Calculated properties

Crystal & Symmetry & Case & Functional & Lattice thermal conductivity within one 100 nm grain (a) [W/(m K)] & Lattice thermal conductivity within one 100 nm grain (b) [W/(m K)] & Lattice thermal conductivity within one 100 nm grain (c) [W/(m K)] \\
\hline
orthorhombic CsSmCdTe3 (cesium samarium cadmium telluride) & Cmcm, no. 63 & temperature: 300 K & r2SCAN+rVV10 & 1.2 & 0.34 & 0.82 \\
alpha-lithium iron(II) phosphate & - & temperature: 300 K & r2SCAN+U & 2.0 & 3.5 & 2.7 \\
trigonal Ba3Ge6O12N2 & P-3, no. 147 & temperature: 300 K & r²SCAN & 1.7 & 1.7 & 0.93 \\
orthorhombic YScS3 (yttrium scandium sulfide) & Pnma, no. 62 & temperature: 300 K & r²SCAN & 1.1 & 3.3 & 1.4 \\
rhombohedral La6IrO12 (lanthanum iridium oxide) & R-3, no. 148 & temperature: 300 K & r²SCAN & 2.6 & 2.6 & 3.0 \\
orthorhombic potassium copper phosphate & Cmce, no. 64 & temperature: 600 K & r²SCAN & 1.7 & 0.89 & 0.75 \\
Ca4SbAsO & I4mm & at 300 K & r²SCAN & 2.8 & 2.8 & 1.6 \\
trigonal Hf2N2Se & P-3m1, no. 164 & temperature: 300 K & r²SCAN & 13 & 13 & 5.2 \\
triclinic NiInF6 (nickel indium fluoride) & P-1, no. 2 & temperature: 300 K & r2SCAN+U & 3.3 & 3.7 & 4.0 \\
Y2Se2S & Cmcm & at 600 K & r²SCAN & 1.5 & 1.0 & 0.93 \\
orthorhombic ZnInRhO4 (zinc indium rhodium oxide) & Imma, no. 74 & temperature: 300 K & r²SCAN & 11 & 9.3 & 8.3 \\
MgVO2 & R-3m & at 600 K & r2SCAN+U & 10 & 10 & 8.9 \\
monoclinic ZnSnAsP & Cc, no. 9 & temperature: 600 K & r²SCAN & 4.0 & 3.8 & 4.1 \\
hexagonal CsYbS2 (cesium ytterbium sulfide) & P63/mmc, no. 194 & temperature: 300 K & r2SCAN+rVV10 & 4.6 & 4.6 & 1.9 \\
monoclinic SrCr2F6 (strontium chromium fluoride) & C2/m, no. 12 & temperature: 300 K & r2SCAN+U & 1.2 & 1.8 & 1.5 \\
Cr2S3 & P21/m & at 600 K & r²SCAN & 2.6 & 7.3 & 2.7 \\